Computed values

## orthorhombic ScCuSSe (Pmm2, No. 25)
PBEsol results
volume of the unit cell: 87.48 Å³
number of atoms in the cell: 4

## orthorhombic Al2Ga (Immm, No. 71)
PET-MAD-S 1.6 (machine-learned potential) results
volume of the unit cell (Z = 2): 97.29 Å³
volume per atom: 16.22 Å³

## Ti2AlB2 (P-6m2)
PBE results
volume of the unit cell (5 atoms): 60.55 Å³

## monoclinic HgBr3 (C2, No. 5)
PBEsol results
remark: doubtful
volume of the unit cell: 574.6 Å³
number of atoms in the cell: 16

## 3R-zinc thioindate
LDA results
volume of the unit cell (hexagonal axes, Z = 3): 463.5 Å³

## monoclinic TeS2 (tellurium disulfide) (C2, No. 5)
r2SCAN+rVV10 results
volume of the unit cell: 161.8 Å³
number of formula units Z: 2

## fluorite-type Ga2Au
CHGNet 0.3.0 (machine-learned potential) results
volume of the unit cell (Z = 4): 239.5 Å³

## tetragonal CaSbS2F (P4/nmm, No. 129)
rev-vdW-DF2 results
volume of the unit cell: 203.2 Å³
number of formula units Z: 2

## trigonal SnRh2Tl2S6 (P-31m, No. 162)
r2SCAN results
volume of the unit cell (11 atoms): 257.5 Å³

## monoclinic H2TeNF5 (P21, No. 4)
LDA results
volume of the unit cell: 192.0 Å³
number of formula units Z: 2

## Ag2HgPbS2Te2 (Fmm2)
PBEsol results
volume of the unit cell (Z = 4): 924.6 Å³
volume per atom: 28.89 Å³

## Ti3Co5 (Cmmm)
r2SCAN results
volume of the unit cell: 201.4 Å³
number of atoms in the cell: 16